r2SCAN meta-GGA run on HfCd (space group #129) finished: bulk modulus B = 88 GPa
r2SCAN meta-GGA run on Hf4Rh7Ge6 (space group Im-3m) finished: orbital-resolved DOS at E_F for Hf 5d (eV⁻¹ per Hf atom) = 0.36, orbital-resolved DOS at E_F for Rh 4d (eV⁻¹ per Rh atom) = 0.37, orbital-resolved DOS at E_F for Ge 4s (eV⁻¹ per Ge atom) = 0.050, orbital-resolved DOS at E_F for Ge 4p (eV⁻¹ per Ge atom) = 0.094
PBE0 run on MgLa₂GeO₆ (space group #148), at 5 GPa finished: calculated E_g = 6.83 eV
r2SCAN+U run on SrV3O7 (space group Pnma), at 300 K finished: lattice contribution to the thermal conductivity along a within one grain of size 100 nm = 1.4 W/m-K, b-axis κ_ph within one 100 nm crystallite = 3.6 W/m-K, intragrain lattice thermal conductivity along c for a grain size of 100 nm = 2.9 W/m-K
r2SCAN+rVV10 run on manganese telluride (space group #11) finished: m_e* = 2.10 m_e
r2SCAN meta-GGA run on Sc3ZrCu4 (space group P4/mmm) finished: reflectivity at 450 nm = 31 %, reflectivity at 550 nm = 43 %, reflectivity at 633 nm = 48 %, reflectivity at 650 nm = 49 %
HSE06 hybrid DFT run on Rb₅CuBi₂ (space group #166) finished: calculated density = 4.434 g/cm3, avg. NN distance r_NN = 3.336 Å, lattice parameter a = 6.311 Å, cell parameter along the c axis = 29.61 Å, mean shortest distance from Bi to any other atom = 2.587 Å
r2SCAN shifted to the HSE06 gap run on Y3ScC2Se2 (space group P3m1) finished: long-wavelength refractive index = 3.35, ε_∞ = 11.2, optical constant n at 589 nm = 3.52, long-wavelength birefringence = 0.308, birefringence value (Δn) at λ = 589 nm = 0.352, direct-transition absorption onset at α = 1 × 10⁴ cm⁻¹ = 1.07 eV
r2SCAN meta-GGA run on pseudobrookite magnesium dititanate, +1.6% biaxial strain in the (010) plane finished: longest O bond length in the first coordination shell = 2.212 Å, ε_zz (z normal to the (010) plane) = -1.321 %
r2SCAN+rVV10 shifted to the HSE06 gap run on C₆H₁₅BaO₁₃P₃ (space group #2) finished: direct-transition absorption onset at α = 1 × 10⁴ cm⁻¹ = 5.24 eV, calculated absorption onset relative to the band gap = 0.45 eV, direct-transition absorption onset at α = 10 × 10⁴ cm⁻¹ = 5.33 eV, linear absorption coefficient (direct transitions, 589 nm) = 0.00 per μm, photovoltaic efficiency limit of a 0.5 μm film from direct optical transitions = 0.0 %
r2SCAN, from the Fermi surface run on Cu5Te4 (space group P4mm) finished: mean plasma energy ħω_p = 3.95 eV
r2SCAN meta-GGA run on Ca₂BiVO₆ (space group #36) finished: calculated electronic band gap E_g in the nonpolar reference state = 2.15 eV
r2SCAN+rVV10 run on Ag₃Ga₃SiSe₈ (space group #81) finished: formation energy from the elements = -0.51 eV atom⁻¹
GGA-PBEsol run on Ca₃PtO₄ (space group #139) finished: wavenumber of the lowest-lying optical phonon at the Brillouin zone centre (negative if imaginary) = -166.7 cm-1, average high-frequency dielectric constant = 5.170, static refractive index n(0) averaged over directions = 2.274, n_e − n_o = -0.199
r2SCAN+rVV10 run on Rb₂AgHg₂Cl₈ (space group #12) finished: magnetization M = 0.00 Bohr magnetons per atom
r2SCAN meta-GGA run on Sr₄AgIn₃ (space group #123) finished: mean Bader atomic volume of strontium = 21.9 Å³, mean Bader atomic volume of silver = 39.8 Å³, mean Bader atomic volume of indium = 44.3 Å³
PBEsol+DMFT at 600 K with a fixed double counting, paramagnetic run on Co₂MnSn (space group #216), double counting: fixed, bands: pbesol, kelvin: 600 finished: PM-state E_gap (DMFT) = 0.0 eV, max. long-lived local moment m_z (DMFT, PM phase) = 3.19 μ_B, max. local √⟨m_z²⟩ (DMFT) = 3.40 μ_B
r2SCAN meta-GGA run on SrRh₂SnP (space group #129) finished: D(E_F) with spin-orbit interaction = 0.61 per eV per atom
r2SCAN shifted to the HSE06 gap run on tin tungstate (space group #14) finished: direct-transition absorption onset at α = 1 × 10⁴ cm⁻¹ = 3.20 eV, calculated absorption onset relative to the band gap = 0.07 eV, direct-transition absorption onset at α = 10 × 10⁴ cm⁻¹ = 3.47 eV, linear absorption coefficient (direct transitions, 589 nm) = 0.00 per μm, photovoltaic efficiency limit of a 0.5 μm film from direct optical transitions = 2.7 %
r2SCAN meta-GGA run on amorphous Al₄₀O₆₀, interstitial Cl, mean over sites (remark: the same calculation in HSE06 failed its lab check; a learned potential made the glass) finished: (0/1+) CTL above the VBM = 0.85 eV, (1-/0) CTL above the VBM = 0.49 eV, (1-/1+) CTL above the VBM = 0.67 eV
r2SCAN meta-GGA run on La₃InGa₂ (space group #123) finished: resistivity × MFP, worst axis = 49.8 ×10⁻¹⁶ Ω m²
HSE06 + spin-orbit coupling run on Ba₃Y₂WO₉ (space group #164), hole-type charge carriers finished: (PF/τ)_max (300 K) = 18 ×10¹⁰ W/(m K² s), (PF/τ)_max (600 K) = 39 ×10¹⁰ W/(m K² s), (PF/τ)_max (900 K) = 50 ×10¹⁰ W/(m K² s)
HSE06+D3(BJ) run on C₁₀H₆N₄O₄ (space group #69) (remark: doubtful: it includes the strain energy of another functional's geometry) finished: formation energy from the elements = -0.31 eV atom⁻¹
r2SCAN+U run on Cu2MoO5 (space group C2/m) finished: calculated density = 4.71 g/cm3, energy above the convex hull of competing phases = 34 meV atom⁻¹
r2SCAN meta-GGA run on SrRhGa (space group #129), +1.5% biaxial strain in the (001) plane, other dimensions held finished: wavenumber of the lowest-lying optical phonon at the Brillouin zone centre (negative if imaginary) = 90.75 cm-1
SevenNet-0 (machine-learned potential) run on Cu₂CdHfS₂Se₂ (space group #42) finished: cell volume per atom = 23.3 Å3/atom
HSE06 hybrid DFT run on TiW₂Nb₃C₃ (space group #146) finished: calculated E_g = 0.00 eV
WC run on In₃La₂YGa₃ (space group #38) (remark: doubtful: it includes the strain energy of another functional's geometry) finished: formation energy from the elements = -0.57 eV atom⁻¹
r2SCAN meta-GGA run on Sc2O2S (space group P-3m1), (01-11) surface finished: VBM depth below vacuum = 5.51 eV
r2SCAN meta-GGA run on Hg2ZnSTe2 (space group I-4m2), (100) surface, 10.9 Å film finished: surface formation energy = 0.21 J m⁻²
r2SCAN meta-GGA run on 2H-copper gallium oxide finished: Fröhlich polaron coupling constant α_e of conduction-band electrons = 0.79, E_b of the large electron polaron = 56.3 meV, electron large-polaron effective mass = 0.564 m_e, Fröhlich coupling constant for holes = 2.58, large hole polaron binding energy = 191.6 meV
r2SCAN meta-GGA run on Sr₂AlZrO₆ (space group #225) finished: magnetic polarization J = 0.093 T, spin polarization of the density of states at the Fermi level = -74 %